- tetragonal KCuF2 in I41/amd: r²SCAN mass per unit volume 3.58 g/cm^3, energy of cohesion 3.63 eV per atom
- monoclinic LuTaO4 in Pc, (010) surface plane, film thickness 15.1 Å: revPBE computed Eg 3.78 eV
- RbTl3I4 in Pm-3m: r2SCAN+rVV10 volume per atom 43.5 A^3/atom
- tetragonal WMoCuAl5 in P4/mmm, biaxial ε∥ = +0.8%, (001) plane: GGA-PBE computed Eg 0.00 eV